{"compound": "BaCa2MgNi", "space_group": "P4/mmm", "method": "r2SCAN", "site moments (Ba) [μB]": 0.18, "site moments (Ni) [μB]": 0.23}
{"compound": "trigonal Ca3Al3Si2TaO14", "space_group": "P321", "system": "neutral vacancy on the Ca sublattice (V(Ca)), cell size N_atoms = 46", "method": "r2SCAN", "net spin moment of the cell [μB]": 2, "largest spin moment on one atom [μB]": 0.427}
{"compound": "trigonal RbGaSbH", "space_group": "P3m1", "method": "r2SCAN+SOC", "valence spin splitting [meV]": 0.00, "conduction spin splitting [meV]": 5, "conduction spin splitting coefficient α [eV Å]": 0.58}
{"compound": "orthorhombic Y12Co5Sn", "space_group": "Immm", "method": "r2SCAN", "electrons per atom (filled shells, Sn 5p)": 3.3, "band centre from the Fermi level (filled shells, Sn 5p) [eV]": -2.09}
{"compound": "monoclinic NaV5Te8", "space_group": "Cm", "method": "r2SCAN+rVV10", "mean Bader basin volume (Na) [Å³]": 11.8, "mean Bader basin volume (V) [Å³]": 12.1, "mean Bader basin volume (Te) [Å³]": 36.1}
{"compound": "Nb6MnRh", "space_group": "Pm-3", "method": "r2SCAN", "magnon bandwidth [meV]": 101}
{"compound": "MgGeAsP", "space_group": "I212121", "system": "light: 520, lifetime: 1, gap: HSE06, bands: semilocal", "method": "a photovoltaic cell's simulation (drift-diffusion, with HSE06's gap and AMSET on r2SCAN's bands)", "cell efficiency under the laser at 520 nm [%]": 49.0, "open-circuit voltage under the laser at 520 nm [V]": 1.43, "short-circuit current per watt under the laser at 520 nm [mA/W]": 403, "fill factor under the laser at 520 nm [%]": 85}
{"compound": "Na2PdC2", "space_group": "P-3m1", "system": "at 300 K", "method": "r2SCAN", "isochoric heat capacity [MJ/(m³ K)]": 1.91}
{"compound": "PbZnS2", "space_group": "P3m1", "system": "neutral Pb vacancy (4-fold site), 32-atom cell", "method": "BEEF-vdW", "calculated widest gap near the Fermi level [eV]": 0.727, "calculated gap between filled and empty levels [eV]": 0.000}
{"compound": "orthorhombic Fr2Cu2HfSe4", "space_group": "C222", "method": "r2SCAN+rVV10", "field gradient Vzz (Se) [×10²¹ V/m²]": 11.8, "field gradient's asymmetry (Se)": 0.67}
{"compound": "rhombohedral YBi3O6", "space_group": "R-3", "method": "r2SCAN", "volume [Å³ per atom]": 17.3}
{"compound": "CoInTeO6", "space_group": "P312", "method": "HSE06", "calculated band gap [eV]": 3.40}
{"compound": "ZnMnGeO4", "space_group": "Pnma", "system": "at 300 K", "method": "r2SCAN+U", "lattice thermal conductivity within one 100 nm grain (a) [W/(m K)]": 1.5, "lattice thermal conductivity within one 100 nm grain (b) [W/(m K)]": 2.9, "lattice thermal conductivity within one 100 nm grain (c) [W/(m K)]": 3.0}
{"compound": "triclinic Fe2Rh5Ir2", "space_group": "P-1", "method": "r2SCAN", "states at the Fermi level per eV per atom of its element (Fe 3d)": 0.66, "states at the Fermi level per eV per atom of its element (Rh 4d)": 1.06, "states at the Fermi level per eV per atom of its element (Ir 5d)": 1.06}
{"compound": "Zr2S3", "space_group": "R-3", "method": "r2SCAN", "nearest neighbours (Zr–S) [Å]": 2.59}
{"compound": "Cu6Zn3As4S12", "space_group": "R3", "method": "r2SCAN", "elastic constant (C11) [GPa]": 118, "elastic constant (C12) [GPa]": 49.0, "elastic constant (C13) [GPa]": 40.4, "elastic constant (C33) [GPa]": 127, "elastic constant (C44) [GPa]": 28.2, "elastic constant (C14) [GPa]": -7.8}
{"compound": "RbBrF6", "space_group": "R-3m", "method": "r2SCAN", "energy of formation [eV per atom]": -1.57}
{"compound": "monoclinic Zn2MnSbO6", "space_group": "P2_1/m", "method": "r2SCAN+U", "net moment [μB per atom]": 0.00}
{"compound": "tetragonal LaTeF", "space_group": "P4/nmm", "method": "LDA", "bulk modulus [GPa]": 83}
{"compound": "GaN0.033P0.967", "space_group": "P6_3mc", "system": "random alloy", "method": "r2SCAN", "mean nearest neighbour distances (Ga–P) [Å]": 2.36, "mean nearest neighbour distances (Ga–N) [Å]": 2.04}
{"compound": "triclinic Ac2MoSbO8", "space_group": "P-1", "method": "r2SCAN+U shifted to the HSE06 gap", "refractive index at long wavelengths": 2.08, "electronic permittivity": 4.32, "refractive index at 589 nm": 2.17, "birefringence at long wavelengths": 0.214, "birefringence at 589 nm": 0.269, "Abbe number": 14}
{"compound": "trigonal Ga4In2PSb5", "space_group": "P3m1", "method": "MACE-MPA-0 (machine-learned potential)", "lowest optical phonon at the zone centre (negative if imaginary) [cm⁻¹]": 25.12}
{"compound": "rhombohedral Zr2IrNi3", "space_group": "R-3m", "method": "PET-OMat-S (machine-learned potential)", "shear modulus (Hill average) [GPa]": 75.40, "Young's modulus (Hill average) [GPa]": 199.3, "elastic constant C11 [GPa]": 289.2, "elastic constant C12 [GPa]": 140.7, "elastic constant C13 [GPa]": 133.7, "elastic constant C33 [GPa]": 282.1}
{"compound": "monoclinic NaHf2VF11", "space_group": "C2/m", "method": "r2SCAN+U", "energy of formation [eV per atom]": -3.76}